DFT results

DFT (r2SCAN) run on VCu3Ba2S6 (C2/c, No. 15) finished: elastic stiffness constant C46 = -2.7 GPa
DFT (r2SCAN) run on ZnIr2Nb (I4/mmm, No. 139) finished: elastic stiffness constant C11 = 332 GPa, elastic stiffness constant C12 = 215 GPa, elastic stiffness constant C13 = 224 GPa, elastic stiffness constant C33 = 371 GPa, elastic stiffness constant C44 = 127 GPa, elastic stiffness constant C66 = 174 GPa
r²SCAN+U run on VMgSiO5 (P1, No. 1) finished: elastic stiffness constant C11 = 283 GPa, elastic stiffness constant C12 = 110 GPa, elastic stiffness constant C13 = 71.3 GPa, elastic stiffness constant C22 = 264 GPa, elastic stiffness constant C23 = 85.4 GPa, elastic stiffness constant C33 = 212 GPa
DFT (r2SCAN) run on Mg6GeO8 (Fm-3m) finished: elastic stiffness constant C11 = 274 GPa, elastic stiffness constant C12 = 90.1 GPa, elastic stiffness constant C44 = 130 GPa
r²SCAN+rVV10 run on Al2LaBa2Sb4 (C2/m, No. 12) finished: elastic stiffness constant C11 = 69.2 GPa, elastic stiffness constant C12 = 22.2 GPa, elastic stiffness constant C13 = 21.9 GPa, elastic stiffness constant C22 = 61.4 GPa, elastic stiffness constant C23 = 34.3 GPa, elastic stiffness constant C33 = 61.2 GPa
DFT (r2SCAN) run on NaH2As3O9 (P-1, No. 2) finished: elastic stiffness constant C45 = 2.5 GPa, elastic stiffness constant C46 = -3.4 GPa, elastic stiffness constant C56 = -3.7 GPa
DFT (r2SCAN) run on In2Rh3Sc2 (R-3m, No. 166) finished: elastic stiffness constant C11 = 192 GPa, elastic stiffness constant C12 = 96.5 GPa, elastic stiffness constant C13 = 89.7 GPa, elastic stiffness constant C33 = 204 GPa, elastic stiffness constant C44 = 36.7 GPa, elastic stiffness constant C14 = 11.5 GPa
DFT (r2SCAN) run on Ni7Hf2 (C2/m, No. 12) finished: elastic stiffness constant C44 = 87.0 GPa, elastic stiffness constant C55 = 65.8 GPa, elastic stiffness constant C66 = 87.1 GPa, elastic stiffness constant C15 = -18.8 GPa, elastic stiffness constant C25 = 29.5 GPa, elastic stiffness constant C35 = -4.4 GPa
DFT (r2SCAN) run on Mn2Ho (Fd-3m, No. 227) finished: elastic stiffness constant C11 = 116 GPa, elastic stiffness constant C12 = 28.4 GPa, elastic stiffness constant C44 = 49.5 GPa
DFT (r2SCAN) run on La4IrAu2 (C2/m) finished: elastic stiffness constant C11 = 69.6 GPa, elastic stiffness constant C12 = 43.2 GPa, elastic stiffness constant C13 = 33.4 GPa, elastic stiffness constant C22 = 67.2 GPa, elastic stiffness constant C23 = 38.0 GPa, elastic stiffness constant C33 = 62.5 GPa
DFT (r2SCAN) run on yttrium hexacyanocobaltate(III) (YCo(CN)6) (P6_3/mmc, No. 194) finished: elastic stiffness constant C11 = 61.4 GPa, elastic stiffness constant C12 = 47.2 GPa, elastic stiffness constant C13 = 54.9 GPa, elastic stiffness constant C33 = 78.5 GPa, elastic stiffness constant C44 = 40.8 GPa
r²SCAN+U run on chromium dichloride (CrCl2) (Pnnm, No. 58) finished: elastic stiffness constant C11 = 22.7 GPa, elastic stiffness constant C12 = 10.8 GPa, elastic stiffness constant C13 = 11.0 GPa, elastic stiffness constant C22 = 26.0 GPa, elastic stiffness constant C23 = 16.1 GPa, elastic stiffness constant C33 = 93.6 GPa